DFT results

Compound  Symmetry  Method  Result
KAu(N3)4  C2/c  r2SCAN  elastic stiffness C44 5.2 GPa; elastic stiffness C55 8.4 GPa; elastic stiffness C66 8.0 GPa; elastic stiffness C15 6.9 GPa; elastic stiffness C25 2.2 GPa; elastic stiffness C35 0.3 GPa
KYbP2O7  P21/c  r2SCAN  elastic stiffness C46 -2.0 GPa
Rh4Zn2GaGe  P4/mmm  r2SCAN  elastic stiffness C11 337 GPa; elastic stiffness C12 146 GPa; elastic stiffness C13 154 GPa; elastic stiffness C33 327 GPa; elastic stiffness C44 93.4 GPa; elastic stiffness C66 85.7 GPa
SrCu2O3  Cmmm  r2SCAN  elastic stiffness C44 18.4 GPa; elastic stiffness C55 33.0 GPa; elastic stiffness C66 105 GPa
Au4SiP8  I41/a  r2SCAN  elastic stiffness C16 -3.1 GPa
MgTaNbO6  P21212  r2SCAN  elastic stiffness C44 75.6 GPa; elastic stiffness C55 85.9 GPa; elastic stiffness C66 100 GPa
Y3BiSb2  Immm  r²SCAN+rVV10  elastic stiffness C44 27.0 GPa; elastic stiffness C55 68.4 GPa; elastic stiffness C66 27.1 GPa
FeRhPd2  P4mm  r2SCAN  elastic stiffness C11 280 GPa; elastic stiffness C12 91.9 GPa; elastic stiffness C13 179 GPa; elastic stiffness C33 234 GPa; elastic stiffness C44 91.9 GPa; elastic stiffness C66 50.1 GPa
BaAg2BiP  P4/nmm  r²SCAN+rVV10  elastic stiffness C11 89.8 GPa; elastic stiffness C12 52.6 GPa; elastic stiffness C13 47.4 GPa; elastic stiffness C33 93.0 GPa; elastic stiffness C44 30.4 GPa; elastic stiffness C66 30.0 GPa
Th(NO3)2(OH)2·2H2O  C2/c  r²SCAN+rVV10  elastic stiffness C44 17.5 GPa; elastic stiffness C55 16.2 GPa; elastic stiffness C66 21.8 GPa; elastic stiffness C15 -0.6 GPa; elastic stiffness C25 -1.0 GPa; elastic stiffness C35 -4.6 GPa
La2ZnCoO6  R-3  r²SCAN+U  elastic stiffness C15 15.2 GPa
Zr2TiNi3PdAs4  Pm  r2SCAN  elastic stiffness C46 2.8 GPa
ordered Ga0.5Al1.5O3  P-1  r2SCAN  elastic stiffness C24 0.0 GPa; elastic stiffness C25 -3.8 GPa; elastic stiffness C26 -0.6 GPa; elastic stiffness C34 -0.3 GPa; elastic stiffness C35 -2.7 GPa; elastic stiffness C36 -0.2 GPa
Ta5Al  Cmmm  r2SCAN  elastic stiffness C11 250 GPa; elastic stiffness C12 137 GPa; elastic stiffness C13 171 GPa; elastic stiffness C22 277 GPa; elastic stiffness C23 160 GPa; elastic stiffness C33 244 GPa
Ca2AgZn  Amm2  r2SCAN  elastic stiffness C11 60.4 GPa; elastic stiffness C12 31.5 GPa; elastic stiffness C13 28.9 GPa; elastic stiffness C22 42.8 GPa; elastic stiffness C23 27.3 GPa; elastic stiffness C33 54.5 GPa
C10H18O4Sn2  P-1  r²SCAN+rVV10  elastic stiffness C24 -10.7 GPa; elastic stiffness C25 0.2 GPa; elastic stiffness C26 2.2 GPa; elastic stiffness C34 -3.8 GPa; elastic stiffness C35 4.2 GPa; elastic stiffness C36 3.4 GPa
azurite (Cu3(CO3)2(OH)2)  -  r2SCAN  elastic stiffness C46 -1.2 GPa
YZr2Ag  P4mm  r2SCAN  elastic stiffness C11 133 GPa; elastic stiffness C12 36.0 GPa; elastic stiffness C13 66.3 GPa; elastic stiffness C33 112 GPa; elastic stiffness C44 52.0 GPa; elastic stiffness C66 28.1 GPa
Nb4SiSb2  I4/mcm  r2SCAN  elastic stiffness C11 208 GPa; elastic stiffness C12 80.2 GPa; elastic stiffness C13 76.8 GPa; elastic stiffness C33 308 GPa; elastic stiffness C44 81.8 GPa; elastic stiffness C66 86.2 GPa
Au7Zn  Fm-3m  r2SCAN  elastic stiffness C11 162 GPa; elastic stiffness C12 142 GPa; elastic stiffness C44 21.3 GPa
FeInCrF6  C2  r²SCAN+U  elastic stiffness C44 10.6 GPa; elastic stiffness C55 9.9 GPa; elastic stiffness C66 3.0 GPa; elastic stiffness C15 -3.6 GPa; elastic stiffness C25 3.9 GPa; elastic stiffness C35 0.0 GPa
Ta3NbW  C2/m  r2SCAN  elastic stiffness C44 67.6 GPa; elastic stiffness C55 67.4 GPa; elastic stiffness C66 62.4 GPa; elastic stiffness C15 5.5 GPa; elastic stiffness C25 -7.7 GPa; elastic stiffness C35 3.7 GPa
ScRu2Al  P4/mmm  r2SCAN  elastic stiffness C11 281 GPa; elastic stiffness C12 135 GPa; elastic stiffness C13 133 GPa; elastic stiffness C33 273 GPa; elastic stiffness C44 86.8 GPa; elastic stiffness C66 79.1 GPa
barium pyroselenite (BaSe2O5)  P21/c  r2SCAN  elastic stiffness C46 3.8 GPa
ScMgZr2  P4mm  r2SCAN  elastic stiffness C11 109 GPa; elastic stiffness C12 31.3 GPa; elastic stiffness C13 59.0 GPa; elastic stiffness C33 82.0 GPa; elastic stiffness C44 53.3 GPa; elastic stiffness C66 15.8 GPa
LaFeC  Fmmm  r²SCAN+rVV10  elastic stiffness C11 243 GPa; elastic stiffness C12 37.4 GPa; elastic stiffness C13 27.6 GPa; elastic stiffness C22 211 GPa; elastic stiffness C23 17.9 GPa; elastic stiffness C33 90.7 GPa
V2Ni3Rh3  Pmmm  r2SCAN  elastic stiffness C11 361 GPa; elastic stiffness C12 167 GPa; elastic stiffness C13 187 GPa; elastic stiffness C22 339 GPa; elastic stiffness C23 183 GPa; elastic stiffness C33 345 GPa
V5MoAl2  I4/mmm  r2SCAN  elastic stiffness C11 298 GPa; elastic stiffness C12 89.1 GPa; elastic stiffness C13 98.8 GPa; elastic stiffness C33 226 GPa; elastic stiffness C44 112 GPa; elastic stiffness C66 104 GPa
Y3ReO7  C2221  r2SCAN  elastic stiffness C11 193 GPa; elastic stiffness C12 84.6 GPa; elastic stiffness C13 106 GPa; elastic stiffness C22 302 GPa; elastic stiffness C23 122 GPa; elastic stiffness C33 309 GPa
LaMoON2  P21/c  r2SCAN  elastic stiffness C11 317 GPa; elastic stiffness C12 168 GPa; elastic stiffness C13 134 GPa; elastic stiffness C22 365 GPa; elastic stiffness C23 138 GPa; elastic stiffness C33 299 GPa
Ba3MgPt2O9  P63/mmc  r2SCAN  elastic stiffness C11 198 GPa; elastic stiffness C12 73.2 GPa; elastic stiffness C13 68.6 GPa; elastic stiffness C33 209 GPa; elastic stiffness C44 32.9 GPa
Ag5S2F  Cm  r2SCAN  elastic stiffness C44 8.6 GPa; elastic stiffness C55 23.3 GPa; elastic stiffness C66 10.5 GPa; elastic stiffness C15 14.8 GPa; elastic stiffness C25 -10.7 GPa; elastic stiffness C35 16.1 GPa